First-principles data

LaBi2 (space group Pnma) was studied in r2SCAN+rVV10, where its volume of the conventional unit cell (Z = 4) equals 386.4 Å³.

Within GGA-PBEsol, ZrTi$_{4}$C$_{2}$N$_{3}$ (space group No. 166) is found to have a volume of the conventional unit cell (hexagonal axes, Z = 3) of 301.5 Å³.

Within SevenNet-l3i5 (machine-learned potential), Hf$_{2}$TiVO$_{8}$ (space group No. 2) is found to have a volume of the conventional unit cell of 139.0 Å³ and a number of formula units Z of 1.

InGa$_{4}$N$_{2}$As$_{3}$ (space group No. 160) was studied in SevenNet-0 (machine-learned potential), where its volume of the conventional unit cell (hexagonal axes) equals 597.3 Å³ and its number of formula units Z equals 3.

Within r²SCAN, Na4AlGe (space group P4/nmm) is found to have a volume of the conventional unit cell of 354.0 Å³ and a number of atoms in the cell of 12.

Within optB88-vdW, Ti4IrAu (space group P4/mmm) is found to have a volume of the conventional unit cell of 97.65 Å³, a number of formula units Z of 1 and a volume per atom of 16.27 Å³.

Within r²SCAN, Sc$_{4}$Rh$_{4}$Te$_{3}$S (space group No. 215) is found to have a volume of the conventional unit cell of 237.9 Å³ and a number of formula units Z of 1.

Within r2SCAN0, NaHg$_{2}$GaO$_{4}$ (space group No. 121) is found to have a volume of the conventional unit cell (Z = 2) of 241.0 Å³.

SrPtZn (space group No. 129) was studied in r²SCAN, where its volume of the conventional unit cell equals 137.0 Å³ and its number of formula units Z equals 2.

D024 ZrPd$_{3}$ (space group No. 194) was studied in MACE-MPA-0 (a learned potential that was trained on PBE), at its own relaxed structure and not DFT's, where its volume of the conventional unit cell equals 262.9 Å³ and its number of atoms in the cell equals 16.

Within MS2, Pd3Si (space group Pnma) is found to have a volume of the conventional unit cell (16 atoms) of 227.7 Å³.

Within LDA, Ca3Pt (space group Cmcm) is found to have a volume of the conventional unit cell (Z = 4) of 448.0 Å³.

Within GGA-PBEsol, Sc$_{4}$PtNi$_{3}$ (space group No. 166) is found to have a volume of the conventional unit cell (hexagonal axes, 24 atoms) of 378.7 Å³ and a volume per atom of 15.78 Å³.

Within GGA-PBEsol, NaLa$_{2}$TlTe$_{4}$ (space group No. 10) is found to have a volume of the conventional unit cell (Z = 1) of 280.9 Å³ and a volume per atom of 35.11 Å³.

CsAlS4 (space group P4/ncc) was studied in r2SCAN+rVV10, where its volume of the conventional unit cell (Z = 4) equals 665.3 Å³ and its volume per atom equals 27.72 Å³.

TaNO (space group No. 12) was studied in r²SCAN, where its volume of the conventional unit cell (24 atoms) equals 322.7 Å³ and its volume per atom equals 13.45 Å³.

Tl2GaAlTe4 (space group I-42m) was studied in r²SCAN, where its volume of the conventional unit cell equals 510.4 Å³, its number of formula units Z equals 2 and its volume per atom equals 31.90 Å³.

Within r²SCAN, rhombohedral SbI3 (space group R-3) is found to have a volume of the conventional unit cell (hexagonal axes, 24 atoms) of 1063 Å³.

Ba$_{2}$SiO$_{4}$ (space group No. 139) was studied in TM, where its volume of the conventional unit cell equals 194.4 Å³ and its number of formula units Z equals 2.

CuCoSe4 (space group P21/c) was studied in r²SCAN, where its volume of the conventional unit cell (12 atoms) equals 215.0 Å³.

SrV4O8 (space group C2/m) was studied in PBE+U, where its volume of the conventional unit cell (26 atoms) equals 373.4 Å³.

Within PET-OMat-S (machine-learned potential), SnGe (space group No. 187) is found to have a volume of the conventional unit cell of 120.2 Å³, a number of formula units Z of 2 and a volume per atom of 30.05 Å³.

HfNb$_{2}$TiC$_{4}$ (space group No. 10) was studied in LDA, where its volume of the conventional unit cell (8 atoms) equals 86.53 Å³.

Within HSE, MnO$_{2}$ (space group No. 227) (remark: not the ground state) is found to have a volume of the conventional unit cell of 517.6 Å³ and a number of atoms in the cell of 48.

Sr4Cu3Mn2O4S4 (space group Ibam) was studied in r²SCAN, where its volume of the conventional unit cell equals 1097 Å³, its number of formula units Z equals 4 and its volume per atom equals 16.13 Å³.

HfWAg (space group No. 129) was studied in HSE, where its volume of the conventional unit cell (Z = 2) equals 107.8 Å³.

Within r²SCAN, BaV(BO3)2 (space group R-3) is found to have a volume of the conventional unit cell (hexagonal axes, Z = 3) of 353.7 Å³.

Ti$_{2}$NSe (space group No. 194) was studied in GGA-PBE, where its volume of the conventional unit cell equals 105.8 Å³ and its number of atoms in the cell equals 8.

Within PET-OMAD-S (machine-learned potential), Y$_{6}$Rh$_{4}$Zn$_{3}$Au$_{3}$ (space group No. 38) is found to have a volume of the conventional unit cell (Z = 2) of 635.8 Å³.

Hf$_{2}$As (space group No. 139) was studied in r²SCAN, where its volume of the conventional unit cell (Z = 4) equals 227.4 Å³.

Al5GaN4P2 (space group P31m) was studied in GGA-PBEsol, where its volume of the conventional unit cell equals 161.2 Å³ and its number of atoms in the cell equals 12.

Bi(TeO3)I (space group P21/c) was studied in r2SCAN+D4, where its volume of the conventional unit cell equals 506.4 Å³, its number of atoms in the cell equals 24 and its volume per atom equals 21.10 Å³.